Within r2SCAN, quasi-harmonic to first order, Cu$_{2}$ZnSnSe$_{2}$S$_{2}$ in C2, #5 is found to have a direction-averaged linear expansion coefficient α$_{L}$(300 K) computed with the r2SCAN functional of 9.8 ×10⁻⁶ K⁻¹, a mean α$_{L}$ (r²SCAN, 300–1000 K) of 10.5 ×10⁻⁶ K⁻¹, a r2SCAN Grüneisen parameter γ at room temperature of 1.12 and a r2SCAN thermal pressure coefficient at room temperature of 2.01 MPa/K.